Simulation summary

Sr2CaTe3 in P-3m1 by r2SCAN+rVV10 → unit cell volume 211.7 Å³, number of atoms in the cell 6
trigonal Al1 Ga2 N1 Sb2 in P3m1 by SevenNet-0 (machine-learned potential) → unit cell volume (12 atoms) 280.4 Å³
rhombohedral Na1 S1 in R3m by DFT-PBEsol → unit cell volume (hexagonal axes, 12 atoms) 268.2 Å³
orthorhombic F7 Mn2 Mo1 in C2221 by r2SCAN+U → unit cell volume 537.2 Å³, number of atoms in the cell 40